Crystal; Space group; System; Method; Result
tetragonal Ge3Nb5; -; +0.5% biaxial strain parallel to (100); PBEsol; "density of states within about 0.4 eV of the Fermi energy 0.452 states/eV per atom; energy relative to the unstrained structure 1.008 meV/atom; average in-plane stress (tensile positive) 1.951 GPa"
Cd4S6Si; Cc; holes; r2SCAN+SOC; "S (900 K, doping 1e+18 cm⁻³) 767 μV/K; S (900 K, doping 1e+19 cm⁻³) 569 μV/K; S (900 K, doping 1e+20 cm⁻³) 372 μV/K; S (900 K, doping 1e+21 cm⁻³) 185 μV/K"